Computed values

We ran r²SCAN on orthorhombic NbVMo6 (space group Amm2) and found that its permittivity at 633 nm (ε1) is -0.83 and its permittivity at 633 nm (ε2) is 29. We ran r2SCAN+rVV10 on Hf3Te4 (space group C2/m) and found that its permittivity at 633 nm (ε1) is 6.5 and its permittivity at 633 nm (ε2) is 6.2. When tetragonal Ta4GaGe (space group P4/mcc) is calculated with r²SCAN, the permittivity at 633 nm (ε1) is 7.1 and the permittivity at 633 nm (ε2) is 22. When Nb4Ru5Ir (space group P-1) is calculated with r²SCAN, the permittivity at 633 nm (ε1) is 8.5 and the permittivity at 633 nm (ε2) is 40. We ran r²SCAN on orthorhombic LaRh3Sb (space group Imma) and found that its permittivity at 633 nm (ε1) is -4.0 and its permittivity at 633 nm (ε2) is 23. When monoclinic RhZnAl3 (space group P21/c) is calculated with r²SCAN, the permittivity at 633 nm (ε1) is 19 and the permittivity at 633 nm (ε2) is 26. We ran r²SCAN on TaWB (space group Cmcm) and found that its permittivity at 633 nm (ε1) is 5.1 and its permittivity at 633 nm (ε2) is 23. We ran r²SCAN on tetragonal BaZn2InSn (space group P4/nmm) and found that its permittivity at 633 nm (ε1) is 4.1 and its permittivity at 633 nm (ε2) is 20. When orthorhombic La12ZnSi5 (space group Immm) is calculated with r²SCAN, the permittivity at 633 nm (ε1) is -2.9 and the permittivity at 633 nm (ε2) is 22. We ran r2SCAN+rVV10 on GaSn4Te5 (space group Immm) and found that its permittivity at 633 nm (ε1) is -26 and its permittivity at 633 nm (ε2) is 51. When monoclinic SrLa5P6 (space group C2/m) is calculated with r2SCAN+rVV10, the permittivity at 633 nm (ε1) is 5.5 and the permittivity at 633 nm (ε2) is 6.2. We ran r²SCAN on BaCaPtGa (space group Amm2) and found that its permittivity at 633 nm (ε1) is -2.1 and its permittivity at 633 nm (ε2) is 14. We ran r²SCAN on Sc3IrCu2 (space group P-3m1) and found that its permittivity at 633 nm (ε1) is -0.45 and its permittivity at 633 nm (ε2) is 10. When tetragonal ZrPt7Ge2 (space group I4/mmm) is calculated with r²SCAN, the permittivity at 633 nm (ε1) is 16 and the permittivity at 633 nm (ε2) is 34. We ran r²SCAN on tetragonal Sc4PtAl3 (space group P4/mmm) and found that its permittivity at 633 nm (ε1) is -4.1 and its permittivity at 633 nm (ε2) is 27. When tetragonal TaRu4Ga3 (space group I4/mmm) is calculated with r²SCAN, the permittivity at 633 nm (ε1) is 12 and the permittivity at 633 nm (ε2) is 17. When face-centered cubic cobalt is calculated with r²SCAN, the permittivity at 633 nm (ε1) is -7.5 and the permittivity at 633 nm (ε2) is 21. When cubic MgSc6Te8 (space group Fm-3m) is calculated with r2SCAN+rVV10, the permittivity at 633 nm (ε1) is 8.1 and the permittivity at 633 nm (ε2) is 2.8. We ran r²SCAN on orthorhombic Y8Rh3Pt2 (space group Cmmm) and found that its permittivity at 633 nm (ε1) is -4.0 and its permittivity at 633 nm (ε2) is 14. We ran r²SCAN on hexagonal V12Al3C8 (space group P63/mcm) and found that its permittivity at 633 nm (ε1) is 4.5 and its permittivity at 633 nm (ε2) is 24. When orthorhombic Sc3Au9Zn2 (space group Immm) is calculated with r²SCAN, the permittivity at 633 nm (ε1) is -8.3 and the permittivity at 633 nm (ε2) is 13. When trigonal SrAl(PO4)2 (space group P-3m1) is calculated with r²SCAN, the permittivity at 633 nm (ε1) is 1.7 and the permittivity at 633 nm (ε2) is 0.61. When rhombohedral Ag2Te3 (space group R-3m) is calculated with r2SCAN+rVV10, the permittivity at 633 nm (ε1) is -20 and the permittivity at 633 nm (ε2) is 15. We ran r²SCAN on trigonal IrCu2 (space group P-3m1) and found that its permittivity at 633 nm (ε1) is -13 and its permittivity at 633 nm (ε2) is 28.